Within DFT (r2SCAN), Yb3Cu6Sn5 (No. 71) is found to have a bulk modulus of 81 GPa.
lutetium (Lu) (No. 194) was studied in DFT (r2SCAN), where its bulk modulus equals 48 GPa. Experimentally, Lu (P63/mmc) has a bulk modulus of 50 GPa.
Within DFT (r2SCAN), LuZr2N3 (No. 164) is found to have a bulk modulus of 237 GPa.
Within DFT (PBEsol), V8NiPd (No. 65) is found to have a bulk modulus of 206 GPa.
InAl4BAs6 (P3m1) was studied in SevenNet-0 (machine-learned potential), where its bulk modulus equals 65 GPa.
Within DFT (r2SCAN), Sc5ZrN6 (No. 12) is found to have a bulk modulus of 222 GPa.
Ta3Mo3N4 (P4mm) was studied in DFT (r2SCAN), where its bulk modulus equals 331 GPa.
Mn6NiPt (No. 123) was studied in DFT (r2SCAN), where its bulk modulus equals 119 GPa.
Ca4Mg3Au (P4/mmm) was studied in DFT (r2SCAN), where its bulk modulus equals 31 GPa.
Nb4InC2As (No. 187) was studied in DFT (r2SCAN), where its bulk modulus equals 183 GPa.
Within DFT (r2SCAN), Y3InS6 (No. 36) is found to have a bulk modulus of 67 GPa.
Within r2SCAN+rVV10, thallium pentasulfide (Tl2S5) (No. 19) is found to have a bulk modulus of 20 GPa.